Computed values

Within DFT-r2SCAN, Sc<sub>6</sub>FeSb<sub>2</sub> in P-62m is found to have a median-to-maximum ratio of the plasma frequencies along the three principal axes of 0.88, an integrated solar absorptance A<sub>sol</sub> of an optically flat surface of 51 %, a light transmittance τ<sub>v</sub> of a layer of thickness 10 nm under daylight illumination of 35 %, a −ε′/ε″ (633 nm) of 0.00, a R at 633 nm of 45 % and a difference in reflectivity between polarization directions at a wavelength of 633 nm of 5 points. Zr<sub>3</sub>Ti<sub>2</sub>Ge<sub>3</sub> in P6<sub>3</sub>/mcm was studied in r2SCAN+rVV10, where its median-to-maximum ratio of the plasma frequencies along the three principal axes equals 0.75, its integrated solar absorptance A<sub>sol</sub> of an optically flat surface equals 48 %, its light transmittance τ<sub>v</sub> of a layer of thickness 10 nm under daylight illumination equals 19 %, its −ε′/ε″ (633 nm) equals 0.00, its R at 633 nm equals 52 % and its difference in reflectivity between polarization directions at a wavelength of 633 nm equals 3 points. HfTi5C3 in C2/m was studied in DFT-r2SCAN, where its median-to-maximum ratio of the plasma frequencies along the three principal axes equals 0.91, its integrated solar absorptance A<sub>sol</sub> of an optically flat surface equals 51 %, its light transmittance τ<sub>v</sub> of a layer of thickness 10 nm under daylight illumination equals 31 %, its −ε′/ε″ (633 nm) equals 0.00, its R at 633 nm equals 41 % and its difference in reflectivity between polarization directions at a wavelength of 633 nm equals 14 points. Within r2SCAN+rVV10, GeNbTe<sub>6</sub> in C2/m is found to have a median-to-maximum ratio of the plasma frequencies along the three principal axes of 0.94, an integrated solar absorptance A<sub>sol</sub> of an optically flat surface of 51 %, a light transmittance τ<sub>v</sub> of a layer of thickness 200 nm under daylight illumination of 0.00 %, a −ε′/ε″ (555 nm) of 0.00, a R at 555 nm of 46 % and a difference in reflectivity between polarization directions at a wavelength of 555 nm of 16 points. Within r2SCAN+rVV10, MgIn<sub>2</sub> in P4/nmm is found to have a median-to-maximum ratio of the plasma frequencies along the three principal axes of 1, an integrated solar absorptance A<sub>sol</sub> of an optically flat surface of 10 %, a light transmittance τ<sub>v</sub> of a layer of thickness 10 nm under daylight illumination of 15 %, a −ε′/ε″ (633 nm) of 2.77, a R at 633 nm of 90 % and a difference in reflectivity between polarization directions at a wavelength of 633 nm of 1 points.